DFT results

## MgTi2Sn intermetallic (space group P4/mmm)
optB86b-vdW results
lowest optical phonon frequency at Γ (imaginary shown as negative): 165.8 cm^-1

## CuGa2Te4 (copper gallium telluride) (space group P-42m)
DFT (LDA) results
lowest optical phonon frequency at Γ (imaginary shown as negative): 56.36 cm^-1

## Ti3Nb2Zn intermetallic (space group Cmmm)
MACE-MPA-0 (machine-learned potential) results
remark: doubtful: it relaxed to a cell whose proportions differ from the given one's by over 8%
lowest optical phonon frequency at Γ (imaginary shown as negative): 71.97 cm^-1

## CsYHgBr6 (cesium yttrium mercury bromide) (space group P312)
DFT-r2SCAN results
lowest optical phonon frequency at Γ (imaginary shown as negative): 25.31 cm^-1
ε∞ (isotropic average): 3.033
long-wavelength index of refraction (isotropic average): 1.742
double refraction (ne − no): -0.167

## ScZnAlO4 (scandium zinc aluminum oxide) (space group Imma)
PET-OMat-S (machine-learned potential) results
lowest optical phonon frequency at Γ (imaginary shown as negative): 125.3 cm^-1
κl,avg (300 K): 11.18 W m⁻¹ K⁻¹
κl,avg (300 K, no isotope scattering): 11.33 W m⁻¹ K⁻¹

## LaAlO3 (lanthanum aluminate) (space group Imma)
DFT-r2SCAN results
lowest optical phonon frequency at Γ (imaginary shown as negative): 13.14 cm^-1

## α-tin selenide, +1.6% uniaxial strain along [100]
DFT (LDA) results
lowest optical phonon frequency at Γ (imaginary shown as negative): 27.11 cm^-1

## ordered Ga0.25Al0.75Sb (space group Amm2)
DFT-PBEsol results
lowest optical phonon frequency at Γ (imaginary shown as negative): 43.40 cm^-1

## ordered MgAs0.5P3.5 (space group P1), -2% biaxial strain in the (001) plane
DFT-HSE06 results
lowest optical phonon frequency at Γ (imaginary shown as negative): 124.0 cm^-1

## CdHgZn2Te4 (space group P-4m2)
DFT-HSE06 results
lowest optical phonon frequency at Γ (imaginary shown as negative): 29.39 cm^-1

## YNiGa2Al4 (space group P4/mmm)
DFT-PBEsol results
lowest optical phonon frequency at Γ (imaginary shown as negative): 56.13 cm^-1

## Ti4MoIr3 intermetallic (space group I4/mmm)
DFT-PBEsol results
lowest optical phonon frequency at Γ (imaginary shown as negative): 100.8 cm^-1
e-ph resistivity at room temperature (I ∥ ab): 24.39 uOhm cm
phonon-limited electrical resistivity ρc at room temperature: 36.02 uOhm cm
electron-phonon coupling strength λ: 0.408
electron mean free path λ (300 K): 5.921 nm

## CdGeAsSb (space group Cc), -1% biaxial strain in the (100) plane
PET-OMat-S (machine-learned potential) results
lowest optical phonon frequency at Γ (imaginary shown as negative): 34.69 cm^-1

## 1T-titanium disulfide (space group P-3m1)
vdW-DF-cx results
lowest optical phonon frequency at Γ (imaginary shown as negative): 169.4 cm^-1

## MoCu2Ni intermetallic (space group P4/mmm)
HSE12s results
remark: doubtful: a missing or small moment may come from starting with too little spin, or none
lowest optical phonon frequency at Γ (imaginary shown as negative): 87.81 cm^-1

## ordered Ca0.5Sr0.5S0.5Te0.5 (space group R3m)
PET-MAD-S 1.6 (machine-learned potential) results
lowest optical phonon frequency at Γ (imaginary shown as negative): 106.5 cm^-1

## ScIn3S6 (scandium indium sulfide) (space group R3)
DFT-PBEsol results
lowest optical phonon frequency at Γ (imaginary shown as negative): 68.85 cm^-1
ε∞ (isotropic average): 9.197
long-wavelength index of refraction (isotropic average): 3.033
double refraction (ne − no): -0.031

## YCuOS (space group P4/nmm), at 5 GPa
AM05 results
lowest optical phonon frequency at Γ (imaginary shown as negative): 75.85 cm^-1

## UBi2O6 (uranium bismuth oxide) (space group P-3m1)
LDA+U results
lowest optical phonon frequency at Γ (imaginary shown as negative): 58.93 cm^-1
ε∞ (isotropic average): 7.309
long-wavelength index of refraction (isotropic average): 2.703

## NaAgCdGeSe4 (space group I-4), +0.5% uniaxial strain along [100]
PET-MAD-S 1.6 (machine-learned potential) results
lowest optical phonon frequency at Γ (imaginary shown as negative): 29.20 cm^-1

## Sr2SnO2SeS (space group Cm)
DFT-PBEsol results
lowest optical phonon frequency at Γ (imaginary shown as negative): 83.56 cm^-1
ε∞ (isotropic average): 5.652
long-wavelength index of refraction (isotropic average): 2.377

## LiAuCl2 (space group I-42d), on the lattice of LiAgCl2
DFT-PBEsol results
lowest optical phonon frequency at Γ (imaginary shown as negative): -64.92 cm^-1

## Ge4SiC (space group P3m1)
GFN1-xTB (tight binding) results
lowest optical phonon frequency at Γ (imaginary shown as negative): 36.00 cm^-1

## pyrochlore Lu2V2O7, -1.2% uniaxial strain along [110]
DFT-r2SCAN results
lowest optical phonon frequency at Γ (imaginary shown as negative): -81.77 cm^-1